DFT results

compound	space group	method	density [g/cm^3]	signed distance to the hull of all other phases (positive above) [meV/atom]	atomisation energy per atom [eV per atom]
Al<sub>6</sub>AsP<sub>5</sub>	P31m, #157	r²SCAN+rVV10	2.60	7	4.31